Calculated properties

Cu1 W1 [P4/mmm, no. 123]
functional: DFT-PBEsol
conventional cell volume (2 atoms): 27.13 Å³

Cr1 Li1 Te2 [Pnnm, no. 58]
functional: DFT-r2SCAN
unit cell volume: 181.4 Å³
number of atoms in the cell: 8

SnIF [Pnma]
functional: DFT-r2SCAN
unit cell volume: 347.3 Å³
number of formula units Z: 4

Ga2 Te3 [I41md, no. 109]
functional: DFT-PBEsol
unit cell volume: 688.3 Å³
number of formula units Z: 4

Mg4Pd3Au [R-3m]
functional: DFT-r2SCAN
unit cell volume (hexagonal axes, 24 atoms): 387.3 Å³

Cr2 Mn1 Rh6 [C2/m, no. 12]
functional: DFT-r2SCAN
cell volume: 245.2 Å³
number of atoms in the cell: 18

In1 Ir2 Si1 Sr2 [P4mm, no. 99]
functional: OFR2
cell volume: 143.1 Å³
number of atoms in the cell: 6

Gd1 O4 Ta1 [P2/c, no. 13]
functional: r²SCAN+rVV10
conventional cell volume: 149.9 Å³
number of atoms in the cell: 12

CoGa4 [R-3m]
functional: DFT-r2SCAN
cell volume V (hexagonal axes, Z = 3): 248.4 Å³

Al1 Fe4 Li1 O8 [C2/m, no. 12]
functional: r²SCAN+U
cell volume: 281.1 Å³
number of formula units Z: 2
volume per atom: 10.04 Å³

Mn2 Ni1 S4 [C2/m, no. 12]
functional: PET-OMat-S (machine-learned potential)
remark: not the ground state
cell volume (14 atoms): 200.5 Å³
volume per atom: 14.32 Å³

Al1 Pd1 Sr1 Zn2 [Imm2, no. 44]
functional: DFT-r2SCAN
volume of the conventional unit cell: 201.9 Å³
number of formula units Z: 2
volume per atom: 20.19 Å³

Nb1 Re1 Se2 Te2 [P3m1, no. 156]
functional: rVV10
unit cell volume (6 atoms): 148.0 Å³

Al2 As3 Ga1 [P3m1, no. 156]
functional: revPBE+D3(BJ)
cell volume (6 atoms): 135.5 Å³
volume per atom: 22.59 Å³

Ba4 F6 O1 [P42/nmc, no. 137]
functional: PBE0
conventional cell volume: 474.3 Å³
number of formula units Z: 2
volume per atom: 21.56 Å³

beta-MoGe2 [I4/mmm, no. 139]
functional: DFT-r2SCAN
conventional cell volume: 90.30 Å³
number of formula units Z: 2